When YSc2Se [Cmcm] is calculated with r²SCAN, the N_4d(E$_{F}$) of Y in states/(eV·Y atom) is 0.56, the N_3d(E$_{F}$) of Sc in states/(eV·Sc atom) is 0.84 and the N_4p(E$_{F}$) of Se in states/(eV·Se atom) is 0.042.